r2SCAN with HSE06 band edges predicts that a V(Te) center in Ba4Nb2TeO12 (space group R3m, #160) (in the growth that favours it most) has an energy of defect formation with the Fermi level at the gap centre of 3.85 eV.
r2SCAN with HSE06 band edges gives N on Sn's site in Sr2Sn (space group Pnma) (in the growth that favours it most) an energy of defect formation with the Fermi level at the gap centre of 1.19 eV.
r2SCAN with HSE06 band edges predicts that a Mg(Y) center in yttrium scandate (space group P63cm, #185) (site 4b at 1/3 2/3 0.04, in the growth that favours it most) (remark: further charges may be stable) has an energy of defect formation with the Fermi level at the gap centre of 1.22 eV.
r2SCAN with HSE06 band edges gives a H(i) center in Cd2BeO3 (space group Cmc21, #36) (in the growth that favours it most) an energy of defect formation with the Fermi level at the gap centre of -0.07 eV.
r2SCAN with HSE06 band edges predicts that a Ga(Al) center in Ga7AlP8 (space group F-43m, #216) (in the growth that favours it most) has an energy of defect formation with the Fermi level at the gap centre of -0.01 eV.
r2SCAN with HSE06 band edges predicts that O vacancy in Mg2GeO4 (space group Fd-3m) (in the growth that favours it most) (remark: further charges may be stable) has an energy of defect formation with the Fermi level at the gap centre of 1.85 eV.
r2SCAN+rVV10 with HSE06 band edges gives a V(In) center in WZ indium arsenide (in the growth that favours it most) an energy of defect formation with the Fermi level at the gap centre of 2.42 eV.
r2SCAN with HSE06 band edges gives a Mg(Al) center in Cu2GaAlSe2S2 (space group C2, #5) (in the growth that favours it most) an energy of defect formation with the Fermi level at the gap centre of -0.03 eV.
r2SCAN with HSE06 band edges gives a Pr(Y) center in Y3Cu3Sb4 (space group I-43d, #220) (in the growth that favours it most) an energy of defect formation with the Fermi level at the gap centre of 0.22 eV.
r2SCAN with HSE06 band edges gives Si vacancy in ZrSiO4 (space group I41/amd) (in the growth that favours it most) an energy of defect formation with the Fermi level at the gap centre of 4.66 eV.
r2SCAN with HSE06 band edges gives a V(Bi) center in Ag3BiS3 (space group P21/c, #14) (in the growth that favours it most) (remark: further charges may be stable) an energy of defect formation with the Fermi level at the gap centre of 0.97 eV.
r2SCAN with HSE06 band edges gives Al vacancy in Ca11Al14O32 (space group C2) (site 2a at 0 0.74 0, in the growth that favours it most) (remark: further charges may be stable) an energy of defect formation with the Fermi level at the gap centre of 5.86 eV.
r2SCAN+rVV10 with HSE06 band edges gives a V(Tl) center in TlCuThSe3 (space group Cmcm, #63) (in the growth that favours it most) an energy of defect formation with the Fermi level at the gap centre of 0.19 eV.
r2SCAN with HSE06 band edges predicts that a F(O) center in Ca2MgO3 (space group P-3m1, #164) (site 2d at 1/3 2/3 0.85, in the growth that favours it most) has an energy of defect formation with the Fermi level at the gap centre of -0.71 eV.
r2SCAN with HSE06 band edges predicts that a P(N) center in beta-calcium nitride (in the growth that favours it most) has an energy of defect formation with the Fermi level at the gap centre of 1.46 eV.
r2SCAN with HSE06 band edges predicts that a Mo(As) center in BaZn2(AsO4)2 (space group P21/c, #14) (site 4e at 0.45 0.7 0.07, in the growth that favours it most) has an energy of defect formation with the Fermi level at the gap centre of -0.02 eV.